First-principles data

RPBE run on Ti2InN MAX phase(10-10) surface (remark: on (10−10), next to In and Ti) finished: DFT-RPBE energy of side-by-side N2 dissociation products = -1.69 eV